At the HSE12s level, the neutral Si vacancy (V_Si) (6-fold site) in MgPt4ScSi2 (Amm2) (24 atoms per supercell) shows a density of states within about 0.4 eV of the Fermi energy of 0.312 states/eV per atom.
According to r²SCAN, Ca2GeZn2 (C2/m) has a reflectance (λ = 450 nm) of 47 %, a reflectance (λ = 550 nm) of 49 %, a reflectance (λ = 633 nm) of 48 % and a reflectance (λ = 650 nm) of 48 %.
At the r²SCAN level, HfTiZn6 (P-6m2) shows a N(E_F) with SOC of 0.51 per eV per atom and a binding energy per atom relative to free atoms (SOC included) of 2.65 eV per atom.
At the r²SCAN level, ScZrGa4 (Immm) (remark: metallic, and in good metals electrons carry most of the heat) shows a Pugh ratio (K/G) of 1.88, a longitudinal speed of sound of 5.16 km/s, a transverse acoustic velocity of 2.88 km/s, an average speed of sound of 3.21 km/s, a Debye temperature of 368 K and a minimum lattice thermal conductivity of 0.90 W/(m·K).